Calculated properties

| compound | space group | functional | remark | result |
|---|---|---|---|---|
| cubic Dy3Co6Ga2 | No. 229 | PBE | - | cell volume V (Z = 4) 697.0 Å³ |
| monoclinic Ta3NbAs4S4 | No. 6 | PBEsol | - | cell volume V 209.3 Å³; number of formula units Z 1 |
| Al2TeSe4 | I4/m | r2SCAN+rVV10 | - | cell volume V (14 atoms) 361.9 Å³; volume per atom 25.85 Å³ |
| cubic SnPtGe | No. 216 | PBEsol | - | cell volume V (12 atoms) 243.4 Å³ |
| CrVO4-type InPO4 | Cmcm | r²SCAN | - | cell volume V 291.6 Å³; number of atoms in the cell 24 |
| trigonal Ge2Sn3S4Se6 | No. 156 | HSE06+D3(BJ) | - | cell volume V 332.8 Å³; number of formula units Z 1 |
| CaAg2SeTe | P3m1 | PBEsol | - | cell volume V 121.1 Å³; number of atoms in the cell 5 |
| trigonal CdHg4Zn3Te8 | No. 156 | PBEsol | - | cell volume V 511.7 Å³; number of formula units Z 1 |
| Hf3BN2 | Immm | HISS+SOC | - | cell volume V 147.0 Å³; number of atoms in the cell 12 |
| ScHfIr2 | Fm-3m | r²SCAN | - | cell volume V (Z = 4) 273.0 Å³; volume per atom 17.06 Å³ |
| LiSn2O3(OH)3 | Cm | r2SCAN+rVV10 | - | cell volume V (Z = 2) 240.0 Å³; volume per atom 10.00 Å³ |
| Ni2AgCu2In | P3m1 | SevenNet-0 (machine-learned potential) | - | cell volume V 82.81 Å³; number of formula units Z 1; volume per atom 13.80 Å³ |
| ThCr2Si2-type LaNi2As2 | - | PBE | - | cell volume V (10 atoms) 175.5 Å³ |
| TmZn | Pm-3m | rVV10 | - | cell volume V (Z = 1) 43.96 Å³ |
| TiRhCoNi | Pmmm | r²SCAN | - | cell volume V 50.04 Å³; number of atoms in the cell 4 |
| C6H7ClCoN2O3 | P21/c | r2SCAN+rVV10 | - | cell volume V (80 atoms) 806.4 Å³ |
| trigonal HfMo2O8 | No. 164 | rVV10 | doubtful: it relaxed to a cell whose proportions differ from the given one's by over 8% | cell volume V 175.7 Å³; number of atoms in the cell 11; volume per atom 15.97 Å³ |
| orthorhombic SrMnO3 | No. 20 | PBEsol | not the ground state | cell volume V (40 atoms) 462.5 Å³; volume per atom 11.56 Å³ |
| monoclinic Y4RhSnGe4 | No. 12 | r²SCAN | - | cell volume V 867.2 Å³; number of atoms in the cell 40 |
| cubic Ti7AlN2 | No. 225 | BLYP | - | cell volume V (40 atoms) 589.9 Å³ |
| tetragonal CoPt2Ni | No. 119 | SevenNet-l3i5 (machine-learned potential) | - | cell volume V 107.8 Å³; number of atoms in the cell 8 |
| orthorhombic HoCr2Fe4As6 | No. 63 | PBE | - | cell volume V 770.1 Å³; number of formula units Z 4; volume per atom 14.81 Å³ |
| monoclinic Sc2BiSbSe4Te2 | No. 8 | rVV10 | - | cell volume V (20 atoms) 576.4 Å³ |
| tetragonal V4Al3 | No. 139 | PET-OMat-S (machine-learned potential) | - | cell volume V (Z = 2) 202.8 Å³ |
| trigonal GeSi3 | No. 164 | PET-OMAD-S (machine-learned potential) | - | cell volume V 164.7 Å³; number of formula units Z 2 |
| trigonal Zr2Au4Cd3 | No. 164 | SOGGA | - | cell volume V 167.7 Å³; number of atoms in the cell 9 |
| Sc5AuSb2 | Pbam | r²SCAN | - | cell volume V 366.4 Å³; number of atoms in the cell 16; volume per atom 22.90 Å³ |
| ZrPtPb | F-43m | PET-OMat-S (machine-learned potential) | - | cell volume V (12 atoms) 274.6 Å³ |
| AlW3 | P4/mmm | HSE06 | - | cell volume V 61.68 Å³; number of formula units Z 1 |
| monoclinic Ba4Bi2Cd2O10(O2) | No. 6 | r2SCAN+rVV10 | - | cell volume V (20 atoms) 317.8 Å³; volume per atom 15.89 Å³ |
| rhombohedral PtFe | No. 166 | EAM (force field) | - | cell volume V (hexagonal axes) 75.82 Å³; number of formula units Z 3; volume per atom 12.64 Å³ |
| tetragonal MgTaN2 | No. 141 | TM | - | cell volume V 162.3 Å³; number of atoms in the cell 16 |